Computed values

## Fm-3m Cu(110) on top of R-3c Al2O3(01-12)
r²SCAN+rVV10 results
minimum interfacial distance: 1.97 Å
interface dipole Δ: 0.789 eV